Computed values

With r2SCAN, we obtain for Cs2AcU3O12 (R-3m) a number of electrons in occupied 5p states per Cs atom of 5.9, an occupied Cs 5p band centre relative to EF of -6.60 eV, a number of electrons in occupied 6d states per Ac atom of 0.9, an occupied Ac 6d band centre relative to EF of -2.76 eV, a number of electrons in occupied 5f states per Ac atom of 0.4 and an occupied Ac 5f band centre relative to EF of -2.01 eV.
With r2SCAN+rVV10, we obtain for Ta(100) (Im-3m) on top of Sr3SiO(010) (Pnma) a shortest interfacial contact distance of 1.93 Å and an interface dipole potential of 2.09 eV.
Calculations on GaBF4 (I-42m) with r2SCAN yield a pressure coefficient of the band gap dE_g/dP of -145 meV/GPa, a calculated change in band gap per unit volumetric strain of 2.92 eV, a calculated direct-gap volume deformation potential aV of 2.23 eV and a bulk modulus of 20.2 GPa.
With r2SCAN with HSE06 band edges, we obtain for the Cl_O defect in LaV3O9 (P2_1/m, #11) (Wyckoff position 2e (0.07, 0.25, 0.35), at the chemical potential limit most favorable to the defect) (remark: further charges may be stable) a defect formation energy at mid-gap of 1.12 eV.
Calculations on an Al0.5Ti0.5O1.5N0.17 gate dielectric on 4H-SiC with r2SCAN with hybrid band edges (remark: a learned potential made the glass) yield a hole injection barrier of 1.678 eV.
With r2SCAN, we obtain for Rh5GaAl2 (Pbam, #55) a density of states at the Fermi level of 0.56 per eV per atom.
Calculations on Co3Ni2Si10 (I4/mmm, #139) with LDA (remark: doubtful: it includes the strain energy of another functional's geometry) yield a formation energy of -0.6 eV atom⁻¹.
With r2SCAN and r2SCAN+rVV10, we obtain for La3AgSnSe7 (P6_3, #173) a highest longitudinal-optic (LO) polar mode frequency of 270 cm^-1.
Calculations on the Mg_Ga defect in Ga4SbAs3 (P-43m, #215) with DD-RSH-CAM yield an acceptor ionization energy (0/1−) of 0.03 eV and a (0/1−) charge transition level below the CBM of 0.88 eV.
With r2SCAN, we obtain for LaGaTeO6 (P-31c) (at 300 K) a frequency ω at which the normalized cumulative κL of 100 nm grains reaches 50% of 80 cm^-1 and a frequency ω at which the normalized cumulative κL of 100 nm grains reaches 90% of 265 cm^-1.
With r2SCAN + SOC, we obtain for holes in Al2S3 (R-3c) a S at carrier concentration 1e+18 cm⁻³ and T = 900 K of 767 μV K⁻¹, a S at carrier concentration 1e+19 cm⁻³ and T = 900 K of 568 μV K⁻¹, a S at carrier concentration 1e+20 cm⁻³ and T = 900 K of 372 μV K⁻¹ and a S at carrier concentration 1e+21 cm⁻³ and T = 900 K of 187 μV K⁻¹.
With r2SCAN, we obtain for Nb3SiN (Cmcm, #63) an average Bader volume of Nb of 14.2 Å³, an average Bader volume of Si of 17.7 Å³ and an average Bader volume of N of 10.2 Å³.